Calculated properties

## RaNp(PO4)2 (C2/c)
r2SCAN+U results
magnitude of the Np spin magnetic moment with spin-orbit coupling: 2.55 Bohr magnetons

## Na3PmBi2Te6 (C2/m)
r2SCAN+rVV10 shifted to the HSE06 gap results
refractive index at 589 nm normal to the ab plane: 3.54
n_b(589 nm): 4.25
refractive index n_a at 589 nm: 4.26

## BiCl3 (Pnma)
r2SCAN + SOC results
VB spin splitting: 0.00 meV
valence-band spin-splitting coefficient α: 0.00 eV Å
conduction-band spin splitting: 0.00 meV
k-linear conduction-band spin-splitting coefficient: 0.00 eV Å

## Ca4Cu3Am2O8Cl4 (I4/mmm)
r2SCAN+U+rVV10 results
total magnetic moment per atom: 0.00 μB per atom

## teepleite (Na2[B(OH)4]Cl), valence-band holes
HSE06 + SOC results
Seebeck coefficient at 600 K and a carrier concentration of 1e+18 cm⁻³: 786 uV/K
Seebeck coefficient at 600 K and a carrier concentration of 1e+19 cm⁻³: 588 uV/K
Seebeck coefficient at 600 K and a carrier concentration of 1e+20 cm⁻³: 389 uV/K
Seebeck coefficient at 600 K and a carrier concentration of 1e+21 cm⁻³: 191 uV/K

## amorphous Sb57S43
r2SCAN+rVV10 results
remark: a learned potential made the glass; this method failed its lab check; its conductivities tend to be low
Allen–Feldman κ at 100 K: 0.152 W/(m K)
Allen–Feldman κ at 150 K: 0.166 W/(m K)
Allen–Feldman κ at 200 K: 0.173 W/(m K)
Allen–Feldman κ at 250 K: 0.176 W/(m K)
Allen–Feldman κ at 400 K: 0.181 W/(m K)
Allen–Feldman κ at 500 K: 0.182 W/(m K)

## TlPd3O4 (Fm-3m)
DFT (r2SCAN) results
mean on-site force constant Φ_ii of Tl: 108 N/m
mean on-site force constant Φ_ii of Pd: 343 N/m
mean on-site force constant Φ_ii of O: 254 N/m

## intermetallic Zr6FeCu (I4/mmm)
DFT (r2SCAN) results
shear modulus μ: 46.0 GPa
tensile modulus: 121 GPa
Poisson's ratio: 0.31
density ρ: 6.95 g/cc
modulus of hydrostatic compression: 106 GPa
universal anisotropy index (5G_V/G_R + K_V/K_R − 6): 0.23

## intermetallic Ta2Nb3Al (Cmmm)
DFT (r2SCAN) results
resistivity × MFP, worst axis: 13.7 ×10⁻¹⁶ Ω m²

## Y3RhPt2Ga2Sn (Amm2)
DFT (r2SCAN) results
interband ε_2 at 0.5 eV: 39
interband ε_2 at 0.75 eV: 29
interband ε_2 at 1 eV: 23
interband ε_2 at 1.25 eV: 18
interband ε_2 at 1.5 eV: 16
interband ε_2 at 2 eV: 16

## intermetallic Ba2Mg12Sn7 (P-3)
r2SCAN shifted to the HSE06 gap results
calculated absorption onset relative to the band gap: 0.47 eV
direct absorption onset at α = 10 μm⁻¹: 1.33 eV
linear absorption coefficient (direct transitions, 589 nm): 70 per μm
maximum theoretical PV efficiency for a 0.5-micrometer-thick absorber (direct absorption only): 0.3 %

## Sn2SbTe (R-3m)
r2SCAN+rVV10, from the elastic constants results
compressional wave speed in the polycrystal: 3.35 km s⁻¹
polycrystalline shear wave velocity v_s: 1.58 km s⁻¹
elastic Debye temperature: 167 K

## (001) α-Sr2P2O7 surface, O (out of 3 O) termination above P, O, 2 O (out of 3 O) and Sr, from the bulk band edges
hybrid DFT (HSE06) results
VBM depth below vacuum: 9.53 eV

## ZnWO3F2 (Cmcm), interstitial H atom (H_i), at the allowed chemical potentials that minimize its formation energy
r2SCAN with HSE06 band edges results
defect formation energy ΔH_D,q (q = +1, E_F = E_V): -2.86 eV
defect formation energy ΔH_D,q (q = 0, E_F = E_V): 1.22 eV
defect formation energy ΔH_D,q (q = -1, E_F = E_V): 6.20 eV

## C12H14Cl4CuF2N2 (P21/c)
r2SCAN+rVV10 results
shear modulus μ: 6.5 GPa
tensile modulus: 16.9 GPa
Poisson's ratio: 0.29
density ρ: 1.88 g/cc
modulus of hydrostatic compression: 13.1 GPa
universal anisotropy index (5G_V/G_R + K_V/K_R − 6): 0.54

## titanium niobium germanide Ti2NbGe2 (P4/mbm)
DFT (r2SCAN) results
bare Drude plasma energy: 3.38 eV
smallest eigenvalue of the unscreened plasma frequency tensor: 3.17 eV
lowest plasmon energy ħω_pl: 19.18 eV
total solar absorptance of an opaque surface: 46 %
daylight transmittance of a 10 nm film: 24 %
width of the energy range where the principal components of Re ε differ in sign: 0.00 eV